DFT results

formula & space group & theory & avg. NN distance at the Ru site (12 neighbors) [angstrom] \\
\hline
Cu8RuCoPt4 & P2/m & DFT (PBEsol) & 2.603 \\